Calculated properties

With DFT (r2SCAN), we obtain for a (20-1)-oriented surface of Na2ZnGe3 in Cm, monoclinic (remark: on the Na side of (20−1), N next to Na and Zn, H to Ge) an energy of NH3's fragments side by side in r2SCAN of -0.15 eV.